With LDA, we obtain for Cu₄RbCsCl₄I₂ (space group Pm) (remark: doubtful) a hole effective mass (harmonic mean over directions) of 2.394 m₀.
With r²SCAN+U, we obtain for Cu8O7 (space group I-4m2) a ρλ figure of merit along the worst transport axis of 215 ×10⁻¹⁶ Ω m² and a spin polarisation of the current of 100 %.
Calculations on InS (space group P63/mmc) with r²SCAN + spin-orbit coupling yield an intrinsic Seebeck coefficient along the a axis at 900 K of -614 uV/K.
With r²SCAN, we obtain for VSc₆O₁₂ (space group R3̄) a net spin moment of 0.05 Bohr magnetons per atom.
Calculations on half-Heusler RuVSb with r²SCAN (remark: signs depend on the cell's orientation) yield a piezoelectric strain coefficient d14 of -52.0 pC/N.
Calculations on the O self-interstitial in spinel zinc gallate with r²SCAN with HSE06 band edges yield a PL band width W(300 K) for electron capture by the +1 state of 0.77 eV.
With r²SCAN+rVV10 with HSE06 band edges, we obtain for a PtSe₂ (0001) (P3̄m1) contact to MgAs₄ (100) (P4₁2₁2) (remark: this method failed a lab check: a barrier's change between two metals on one substrate) an electron Schottky barrier of 0.944 eV and a hole Schottky barrier of 0.459 eV.
With r²SCAN+rVV10, we obtain for CdRbCsI₄ (space group P2₁/m) a Bader volume averaged over Cs sites of 41.7 Å3, a Bader volume averaged over Rb sites of 30.7 Å3, a Bader volume averaged over Cd sites of 22.2 Å3 and a Bader volume averaged over I sites of 56.4 Å3.
With r²SCAN+rVV10, we obtain for ordered BaAs₀.₅P₀.₅ (space group Cm) a √⟨u_a²⟩ of P at 298 K of 0.111 angstrom, a b-axis RMS displacement of P at 298 K of 0.119 angstrom and a u_rms,∥c(P, 298 K) of 0.120 angstrom.
With r²SCAN+U, we obtain for VHg₂F₈ (space group C2/m) an energy above the hull (EAH) of 0.0 meV atom⁻¹, a ρ_calc of 6.70 g cm⁻³ and a heat of formation with spin-orbit effects included of -2.247 eV per atom.
Calculations on Pna21 CdP2(100) on F-43m ZnTe(110) with r²SCAN+rVV10 yield an interface separation energy of 0.33 J/m^2, a shortest interfacial contact distance of 2.43 angstrom and an interface dipole potential step ΔV of -0.16 eV.
With GGA-PBEsol, we obtain for LiKSe (space group Pnma) a hole effective mass (harmonic mean over directions) of 0.741 m₀, a VRH shear modulus G of 15.75 GPa, a Young's modulus E in the Hill approximation of 38.78 GPa, a highest zone-center phonon frequency of the computed cell of 335.6 cm-1, a ν (Hill average) of 0.231 and a polycrystalline longitudinal sound velocity of 3.882 km/s.
With r²SCAN+rVV10, we obtain for CeCsTe₄ (space group P4/nbm) (for T = 300 K) a median free path ℓ of the phonons that carry heat of 17 nm, a median velocity of the phonons responsible for heat conduction of 1.6 km/s and a median phonon scattering time for heat-carrying modes of 11 ps.
With HSE, we obtain for Lu2Sc2Hf3O12 (space group P-1) a theoretical VBM–CBM gap of 6.16 eV.
With r²SCAN shifted to the HSE06 gap, we obtain for PdCuO₂ (space group Pmna) a RI at 589 nm (along a) of 3.10, a refractive index along the b axis at 589 nm of 2.79 and a refractive index for 589 nm light polarised parallel to the c-axis of 2.86.
Calculations on Ruddlesden-Popper Sr3Mo2O7 (space group I4/mmm) with r²SCAN+DMFT at 600 K, paramagnetic yield a DMFT instantaneous local magnetic moment of 1.823 μB, a long-lived local magnetic moment (DMFT) of 0.76 μB and a PM-state E_gap (DMFT) of 0.0 eV.
With diffusion Monte Carlo on cohesion (with LDA's fixed nodes, against r²SCAN), we obtain for B₃O₃N (space group P6₃/mmc) a DMC correction to E_coh of -0.06 eV per atom.
Calculations on InYSe₂ (space group R3m) with r²SCAN yield a refractive index n⊥ for polarisation normal to c of 2.877 and an index of refraction for c-polarized light of 3.150.
With r²SCAN, we obtain for La3MgPt2AuIn2 (space group Amm2) (remark: metallic, and in good metals electrons carry most of the heat) a ratio of bulk modulus to shear modulus of 2.79, a speed of sound (longitudinal) of 3.56 km/s, a transverse elastic wave velocity vt of 1.75 km/s, a mean sound speed of 1.97 km/s, a Debye temperature of 202 K and a theoretical minimum κL of 0.47 W/(m K).
Calculations on a (21̄1̄9)-oriented surface of CuAsO₃ (space group R3̄) (terminated by CuAsO₂ (out of Cu₂As₂O₅) over O) with r²SCAN yield a displacement of surface copper atoms away from the middle of the slab of -0.07 angstrom and a displacement of surface arsenic atoms away from the middle of the slab of -0.16 angstrom.
Calculations on AuFe₂TlCl₈ (space group P1̄) with r²SCAN+U+rVV10 shifted to the HSE06 gap yield a photon energy hν at the 1 per micron onset of direct absorption of 2.87 eV, a theoretical E_onset − Eg of 0.01 eV, a photon energy hν at the 10 per micron onset of direct absorption of 3.28 eV, an α_dir(589 nm) of 0.00 per μm and an ideal solar cell efficiency η (thickness L = 0.5 μm, direct absorption) of 6.1 %.
Calculations on Co₈ZrMg₃ (space group P3m1) with r²SCAN yield a plasma frequency of 3.80 eV, a root-mean-square Fermi velocity of 3.10 ×10⁵ m/s, a λ × ρ0 of 12.8 ×10⁻¹⁶ Ω m², a lowest free-carrier plasma energy of 3.62 eV, an ωp,max of 3.89 eV and a ρλ product along the best axis of 11.8 ×10⁻¹⁶ Ω m².
With r²SCAN+rVV10, we obtain for VBeCsTe₃ (space group P2₁/m) a Nv at 300 K of 1.1e+19 per cm³, an energy offset ΔE to the next same-spin valence band of 0.10 eV and a separation of the valence-band edges of the two spin channels of 0.21 eV.
With r²SCAN, we obtain for amorphous Si53Sr42La5 oxide (remark: a learned potential made the glass) a ΔE_form of -3.173 eV per atom.
With r²SCAN+U, we obtain for WMnZn₂O₆ (space group P2₁/c) an average Zn Bader charge of 1.37 e, an average Mn Bader charge of 1.59 e, an average W Bader charge of 3.20 e and an average O Bader charge of -1.26 e.
Calculations on HgRuZr₂ (space group P4/mmm) with SCAN+rVV10 yield a ΔEf of -0.55 eV per atom.
Calculations on PuAgTlCl₆ (space group P3̄1c) with r²SCAN+U yield an absolute local spin moment on Pu including SOC of 3.71 μB.
Calculations on CoTaGe (space group F4̄3m) (temperature: 300, bands: hse06, carriers: holes, doping: 19) with AMSET without the carriers' screening of phonons (r²SCAN's bands fitted to HSE06's, with spin-orbit coupling) yield a hole mobility at 300 K (AMSET) of 104 cm² V⁻¹ s⁻¹, a second-best-axis μp at 300 K computed with AMSET of 104 cm² V⁻¹ s⁻¹, a POP share of the total hole scattering rate at 300 K (pure crystal) of 93 %, an inverse hole lifetime due to polar phonons in the impurity-free crystal at 300 K of 15.9 per ps, a μh (p = 10¹⁹ cm⁻³, 300 K, AMSET) of 64 cm² V⁻¹ s⁻¹ and an electrical conductivity σ computed with AMSET for 10¹⁹ cm⁻³ hole doping at 300 K of 102 S/cm.
Calculations on substitutional Ga on the Al site in Al₂La₃Mg (space group P4/mmm) (substitution level 1/8) with r²SCAN yield a unit-cell edge length a of 3.808 angstrom, a unit-cell edge length c of 11.97 angstrom, a doped-site bond distance d_avg, averaged over the 8 nearest neighbours of 3.277 angstrom and an atomic volume change ΔΩ/Ω0 of -0.268 %.
With r²SCAN with HSE06 band edges, we obtain for the H interstitial in ZnBa₂O₃ (space group C2/c) (Δμ at the growth limit of lowest defect ΔHf) a formation energy in the +1 charge state with the Fermi level at the valence band maximum of -1.23 eV and a formation energy in the -1 charge state with the Fermi level at the valence band maximum of 4.51 eV.
Calculations on Sr2PbO4-type manganese orthogermanate with Boltzmann equation in r²SCAN+U (remark: without scattering by spins) yield a r2SCAN+U Boltzmann-transport phonon thermal conductivity anisotropy factor (highest/lowest direction) at T = 300 K of 1.89, a r2SCAN+U BTE phonon thermal conductivity κph in the direction of poorest heat conduction at 300 K of 6.49 W/(m K) and an average lattice thermal conductivity at 300 K (r2SCAN+U) of 8.68 W/(m K).
Calculations on Bi₅MgLa₃ (space group P6₃/mcm) with r²SCAN+rVV10 yield an absorptive part ε2 of the interband dielectric function averaged from 800 to 2500 nm of 26.